First-principles data

When CuAlTe2 (chalcopyrite, I-42d) is measured, the band gap is 2.06 eV (300 K).
Q: What does WC give for copper aluminium ditelluride (CuAlTe2) (space group Pmm2, orthorhombic)?
A: The calculated bandgap is 0.7 eV.